DFT results

formula, space group, method, result
monoclinic C11H16BNO4, P21, r2SCAN+rVV10, main component V_zz of the EFG tensor at B 3.09 ×10²¹ V/m²; η of the EFG at B 0.40; absolute value of the nuclear quadrupole coupling constant of boron 3.03 MHz; B NQR frequency ν_NQR (highest line) 1.55 MHz; main component V_zz of the EFG tensor at N -3.07 ×10²¹ V/m²; η of the EFG at N 0.96
Ca2ZnIn2, C2/m, r²SCAN, main component V_zz of the EFG tensor at Zn 4.36 ×10²¹ V/m²; η of the EFG at Zn 0.14; absolute value of the nuclear quadrupole coupling constant of zinc 12.8 MHz; Zn NQR frequency ν_NQR (highest line) 3.84 MHz
trigonal YHfIrO6 (yttrium hafnium iridium oxide), P-31c, r²SCAN, main component V_zz of the EFG tensor at Y 3.32 ×10²¹ V/m²; η of the EFG at Y 0.75; η of the EFG at Hf 0.63
Na3Sc3HfO8, R-3m, r²SCAN, main component V_zz of the EFG tensor at Na -0.72 ×10²¹ V/m²; η of the EFG at Na 0.56; absolute value of the nuclear quadrupole coupling constant of sodium 1.82 MHz; Na NQR frequency ν_NQR (highest line) 0.957 MHz; main component V_zz of the EFG tensor at Sc 2.86 ×10²¹ V/m²; η of the EFG at Sc 0.02
monoclinic AsSiTe2Y4, P2/m, r2SCAN+rVV10, main component V_zz of the EFG tensor at Si 0.33 ×10²¹ V/m²; η of the EFG at Si 0.15; main component V_zz of the EFG tensor at As 0.92 ×10²¹ V/m²; η of the EFG at As 0.79; absolute value of the nuclear quadrupole coupling constant of arsenic 6.93 MHz; As NQR frequency ν_NQR (highest line) 3.81 MHz
orthorhombic RbK2Sn2Cl7 (rubidium potassium tin chloride), Imm2, r2SCAN+rVV10, main component V_zz of the EFG tensor at Rb 2.22 ×10²¹ V/m²; η of the EFG at Rb 0.67; absolute value of the nuclear quadrupole coupling constant of rubidium 7.17 MHz; Rb NQR frequency ν_NQR (highest line) 3.85 MHz; main component V_zz of the EFG tensor at K 1.74 ×10²¹ V/m²; η of the EFG at K 0.75
orthorhombic intermetallic Mg8RuSn2, Immm, r²SCAN, main component V_zz of the EFG tensor at Ru -6.41 ×10²¹ V/m²; η of the EFG at Ru 0.66; absolute value of the nuclear quadrupole coupling constant of ruthenium 71.3 MHz; Ru NQR frequency ν_NQR (highest line) 20.0 MHz; main component V_zz of the EFG tensor at Sn -7.27 ×10²¹ V/m²; η of the EFG at Sn 0.20
tetragonal CuIn2PS2, I-4m2, r²SCAN, main component V_zz of the EFG tensor at Cu 0.53 ×10²¹ V/m²; η of the EFG at Cu 0.00; absolute value of the nuclear quadrupole coupling constant of copper 2.81 MHz; Cu NQR frequency ν_NQR (highest line) 1.41 MHz; main component V_zz of the EFG tensor at In -3.97 ×10²¹ V/m²; η of the EFG at In 1
rhombohedral K2PbSnCl6 (potassium lead tin chloride), R3, r2SCAN+rVV10, main component V_zz of the EFG tensor at Pb -5.88 ×10²¹ V/m²; η of the EFG at Pb 0.00; main component V_zz of the EFG tensor at Sn -4.75 ×10²¹ V/m²; η of the EFG at Sn 0.00
orthorhombic HfTi2As (hafnium titanium arsenide), Cmcm, r²SCAN, main component V_zz of the EFG tensor at Hf -13.4 ×10²¹ V/m²; η of the EFG at Hf 0.92; absolute value of the nuclear quadrupole coupling constant of hafnium 1090 MHz; Hf NQR frequency ν_NQR (highest line) 212 MHz; main component V_zz of the EFG tensor at Ti -1.85 ×10²¹ V/m²; η of the EFG at Ti 0.59
orthorhombic AsKS5Sn, Pbam, r2SCAN+rVV10, main component V_zz of the EFG tensor at K -1.92 ×10²¹ V/m²; η of the EFG at K 0.28; absolute value of the nuclear quadrupole coupling constant of potassium 2.79 MHz; K NQR frequency ν_NQR (highest line) 1.42 MHz; main component V_zz of the EFG tensor at Sn 2.09 ×10²¹ V/m²; η of the EFG at Sn 0.30
tetragonal intermetallic LaFeGa6, P4/mmm, r²SCAN, main component V_zz of the EFG tensor at La 4.41 ×10²¹ V/m²; η of the EFG at La 0.00; absolute value of the nuclear quadrupole coupling constant of lanthanum 21.9 MHz; La NQR frequency ν_NQR (highest line) 4.70 MHz; main component V_zz of the EFG tensor at Fe -1.51 ×10²¹ V/m²; η of the EFG at Fe 0.00